Simulation summary

At the r²SCAN+rVV10 level, non-crystalline Si-K-O (cation ratio Si:K = 79:21) (remark: a learned potential made the glass) shows an average BEC of K of 1.17 e, an average BEC of O of -1.62 e and an average BEC of Si of 3.15 e.
At the r2SCAN meta-GGA level, CrMnPt2 (Pmmm) shows a largest sphere-integrated spin magnetic moment of 3.94 Bohr magnetons.
According to r2SCAN meta-GGA, Ba4Pd3NbO12 (R-3m) has an atomic volume of 14.1 Å^3/atom.
At the Boltzmann equation in r²SCAN+rVV10 level, CdSbAs (I2_12_12_1) (temperature: 300) shows an average lattice thermal conductivity at 300 K from the Boltzmann transport equation with r2SCAN of 2.59 W/mK, a lattice thermal conductivity along the least conductive direction at 300 K (BTE, r2SCAN) of 1.82 W/mK, a κL,max/κL,min at 300 K (r2SCAN, BTE) of 1.89, a mean fractional phonon linewidth at T = 300 K from r²SCAN Boltzmann transport calculations of 2.60 % and an off-diagonal share of the lattice thermal conductivity at 300 K from r2SCAN Boltzmann transport of 3.00 %.
At the BEEF-vdW level, FeAl3 (P42/mnm) shows an atomic volume of 15.6 Å^3/atom.
At the r2SCAN meta-GGA level, pyrochlore Y2Pt2O7 shows a net magnetic moment μ of 0.00 Bohr magnetons per atom.
At the r²SCAN+rVV10 level, NiPtTe2 (P3m1) shows a formation energy of -0.20 eV/atom.
At the r2SCAN meta-GGA level, SrYAgSe3 (P2_1/m) shows a directionally averaged hole effective mass (harmonic mean) of 0.663 m_0.
According to r2SCAN meta-GGA, Cr2AlC MAX phase (20-23) (P6_3/mmc) has a specific surface energy of 2.16 J m-2.
At the r²SCAN shifted to the HSE06 gap level, Ag3Sc3TiS8 (R-3m) shows a calculated absorption threshold measured from the band-gap energy of 0.16 eV, a direct absorption edge (α = 10 μm⁻¹) of 2.17 eV, a direct optical absorption coefficient α at λ = 589 nm of 8.4 per μm and an ideal solar cell efficiency for a 0.5 μm thick absorber with direct absorption only of 24.4 %.
At the r2SCAN meta-GGA level, HfCoRhZn (F-43m) shows a second-order elastic constant C11 of 222 GPa, a second-order elastic constant C12 of 139 GPa and a second-order elastic constant C44 of 90.1 GPa.
At the r2SCAN meta-GGA level, Mg3CdO4 (Cmmm) shows a formation energy of -2.47 eV/atom.